Simulation summary

- SrCuBi (P63/mmc, no. 194): r²SCAN + SOC (remark: The undoped crystal's own electrons and holes change the coefficient by 10 μV/K or more up to 10¹⁹ per cm³ at 300 K, up to 10²⁰ at 600 K and up to 10²⁰ at 900 K, and the second set's often at heavier doping and lower temperature too. Those values, of which some even have their sign reversed, hang on the overlap, and on giving electrons and holes the same relaxation time. r2SCAN can close a real gap) thermopower of the undoped material at 300 K assuming DOS-proportional scattering 77 μV/K, thermopower of the undoped material at 600 K assuming DOS-proportional scattering 61 μV/K, thermopower of the undoped material at 900 K assuming DOS-proportional scattering 50 μV/K
- SbSiTe3 (R-3, no. 148): HSE06 + SOC thermopower of the undoped material at 600 K assuming DOS-proportional scattering -540 μV/K, thermopower of the undoped material at 900 K assuming DOS-proportional scattering -342 μV/K